| Formula | Space group | System | observed | Theory | Surface electron affinity χ [eV] |
|---|---|---|---|---|---|
| ZnSn2O5 | Cmcm | (100) surface, ending in ZnSn2O5 over ZnSn2O5, from the bulk band edges | - | DFT (r2SCAN) | 4.66 |
| rutile (TiO₂) | - | (001) facet, 7.4-Å-thick slab | TiO2 (rutile, P42/mnm): surface electron affinity 4 eV (single crystal, vacuum-reduced n-type, derived using Au work function 4.9 eV, Au Schottky barrier height) | DFT (r2SCAN) | 4.02 |
| AgCuAl₂S₄ (silver copper aluminum sulfide) | I4̄2m, tetragonal | (001) facet, terminated by Ag (out of AgCu) over 2 S, from the bulk band edges | - | DFT (r2SCAN) | 2.69 |
| Cs2SrV4O12 | P4/mmm | (001) surface, ending in half a plane of Cs2Sr over 4 O, from the bulk band edges | - | DFT (r2SCAN) | 2.99 |
| Gd₃NbO₇ (gadolinium niobium oxide) | P1̄, triclinic | (010) facet, terminated by half a layer of O over 2 O, 2 Gd, 2 Gd, 2 O, 2 O and 2 O, from the bulk band edges | - | hybrid DFT (HSE06) | 2.25 |
| InAlN₂ (indium aluminum nitride) | Pmc2₁, orthorhombic | (010) facet, terminated by InN over Al, from the bulk band edges | - | hybrid DFT (HSE06) | 3.35 |
| SrCaGe | P4/nmm | (100) surface, 22.0 Å film | - | TASK | 1.26 |
| Cd₃O₂S(101) slab | Cc, monoclinic | terminated by Cd over CdO₂S, from the bulk band edges | - | hybrid DFT (HSE06) | 5.40 |
| RbGdTe₄ (rubidium gadolinium telluride) | P4/nbm, tetragonal | (101) facet, terminated by Te over Te, from the bulk band edges | - | r2SCAN+rVV10 | 3.72 |
| Al(IO₃)₃(112̄0) slab | P6₃, hexagonal | terminated by half a layer of Al over O, from the bulk band edges | - | hybrid DFT (HSE06) | 3.85 |
| Mg₂Cd₂Se₃Te(112̄0) slab | R3m, rhombohedral | 8.7-Å-thick slab | - | r2SCAN+D3(BJ)-ATM | 3.69 |
| stannite Ag₂CdGeSe₄(001) slab | I4̄2m, tetragonal | terminated by half a layer of Ag over 2 Se, from the bulk band edges | - | r2SCAN+rVV10 | 4.83 |
| CaCoF4 | I41/a | (001) surface, 5.5 Å film | - | DFT (PBEsol) | 4.37 |
| AgIn₂AsTe₂(001) slab | I4̄m2, tetragonal | terminated by half a layer of Ag over Te, from the bulk band edges | - | r2SCAN+rVV10 | 4.73 |
| BaCuSF(100) slab | P4/nmm, tetragonal | 8.1-Å-thick slab | - | r2SCAN+D4+SOC | 1.64 |
| Ba₂NiF₆ (barium nickel fluoride) | I4/mmm, tetragonal | (001) facet, terminated by NiF₂ over F, from the bulk band edges | - | hybrid DFT (HSE06) | 0.94 |
| Ba(SCN)₂(001) slab | C2/c, monoclinic | terminated by N over C, from the bulk band edges | - | DFT (r2SCAN) | 2.59 |
| Ta₂MoO₆ (tantalum molybdenum oxide) | C2/m, monoclinic | (110) facet, terminated by O over O and Ta, from the bulk band edges | - | DFT (r2SCAN) | 3.64 |
| K2SrNb6Cl18 | R-3 | (0001) surface, ending in half a plane of Sr over KCl3, from the bulk band edges | - | hybrid DFT (HSE06) | 3.68 |
| LaYSe₃ (lanthanum yttrium selenide) | Pnma, orthorhombic | (001) facet, terminated by Y over Se, from the bulk band edges | - | hybrid DFT (HSE06) | 3.85 |
| tetragonal Na₃PS₄(001) slab | P4̄2₁c, tetragonal | terminated by 2 S over Na, from the bulk band edges | - | DFT (r2SCAN) | 3.18 |
| ZnO (zinc oxide) | P6₃mc, hexagonal | (101̄0) facet, terminated by Zn₃O₃ over Zn₃O₃, from the bulk band edges | ZnO (phase not stated): surface electron affinity 4.1 eV (from conduction band level) | DFT (r2SCAN) | 4.99 |
| SrHfO₃ (strontium hafnium oxide) | Pnma, orthorhombic | (100) facet, terminated by 2 O over SrO, from the bulk band edges | - | DFT (r2SCAN) | 1.80 |
| CaCoTe2O8 | Cmmm | (111) surface, ending in half a plane of CoO2 over O, from the bulk band edges | - | hybrid DFT (HSE06) | 5.73 |
| Ba₃Sc₂WO₉ (barium scandium tungsten oxide) | P3̄m1, trigonal | (101̄1) facet, terminated by half a layer of BaO over ScO₂, from the bulk band edges | - | hybrid DFT (HSE06) | 1.74 |